Calculated properties

| Formula | Theory | Remark | Result |
|---|---|---|---|
| non-crystalline In-Zn-Ga-O (cation ratio In:Zn:Ga = 42:35:23) | r2SCAN+rVV10 | a learned potential made the glass | harmonic c_V at 100 K 0.194 J/(g K); harmonic c_V at 150 K 0.278 J/(g K); harmonic c_V at 200 K 0.343 J/(g K); harmonic c_V at 250 K 0.389 J/(g K); harmonic c_V at 300 K 0.423 J/(g K); harmonic c_V at 400 K 0.464 J/(g K) |
| amorphous Al40Sn40In20 oxide | r2SCAN+rVV10 | a learned potential made the glass | harmonic c_V at 500 K 0.542 J/(g K); harmonic c_V at 600 K 0.564 J/(g K) |